{"formula": "YCo4Si2 (yttrium cobalt silicide)", "sg": "P42/mnm", "xc": "r2SCAN meta-GGA", "⟨μ_spin(Co)⟩ including induced moments [Bohr magnetons]": 1.39}